{"compound": "GeSiO4", "space_group": "No. 109", "method": "r2SCAN", "unit cell volume [Å³]": 205.0, "number of formula units Z": 4}
{"compound": "Mg3AuZn2", "space_group": "Cmmm", "method": "r2SCAN", "unit cell volume (Z = 2) [Å³]": 208.4, "volume per atom [Å³]": 17.37}